Computed values

We ran r2SCAN on CaY3Se4 in I4/mmm and found that its plasma frequency is 4.86 eV, its RMS Fermi velocity is 7.60 ×10⁵ m/s, its resistivity–mean free path product (ρλ) is 16.9 ×10⁻¹⁶ Ω m², its lowest Drude plasma frequency is 3.15 eV, its maximum plasma frequency is 5.52 eV and its resistivity–mean free path product along the best axis is 13.4 ×10⁻¹⁶ Ω m².